Simulation summary

Crystal & Space group & Method & Result \\
\hline
Cr4Y2Sr6O15 & C2 & PBE+U & volume of the unit cell (Z = 2) 804.6 Å³ \\
sulvanite-type TaCu3Te4 & - & r2SCAN+rVV10 & unit-cell volume 206.2 Å³; number of atoms in the cell 8 \\
HgAuS & Cmcm & PBEsol & conventional cell volume 292.0 Å³; number of atoms in the cell 12; volume per atom 24.34 Å³ \\
ordered Ta0.5Nb0.5N & P-6 & PBE & volume of the conventional unit cell (12 atoms) 138.2 Å³ \\
PdGaMn6N2 & Fm-3m & PET-OMat-S (machine-learned potential) & unit-cell volume 483.6 Å³; number of atoms in the cell 40; volume per atom 12.09 Å³ \\
ordered PbZr0.5Ti0.5O3 & P4mm & PET-OMAD-S+D3(BJ) (machine-learned potential) & unit cell volume 130.5 Å³; number of atoms in the cell 10 \\
Na2GaAlS4 & I-4 & r²SCAN & volume of the conventional unit cell 361.9 Å³; number of atoms in the cell 16 \\
RhTa & P2_1/m & HSE06 & unit cell volume 62.88 Å³; number of formula units Z 2; volume per atom 15.72 Å³ \\
In2Sc2YN5 & C2/m & PBEsol & volume of the conventional unit cell (20 atoms) 246.9 Å³; volume per atom 12.34 Å³ \\
SnCdTe2 & Cmmm & SevenNet-l3i5 (machine-learned potential) & conventional cell volume 738.0 Å³; number of atoms in the cell 24 \\
CuAuGe2 & Pmn21 & PET-OMat-S (machine-learned potential) & cell volume (Z = 2) 145.7 Å³ \\
WSrF6 & Fm-3m & PBEsol & unit cell volume (32 atoms) 660.4 Å³ \\
Ga3Ni2Ca & P6/mmm & r²SCAN & volume of the unit cell (6 atoms) 94.62 Å³ \\
Mn2SeS & R-3m & r²SCAN & cell volume V (hexagonal axes) 222.5 Å³; number of formula units Z 3 \\
MoSiC2 & P3m1 & MS1 & volume of the unit cell (Z = 2) 92.02 Å³ \\
Re2Eu5O12 & C2/m & r²SCAN & unit cell volume 540.0 Å³; number of atoms in the cell 38; volume per atom 14.21 Å³ \\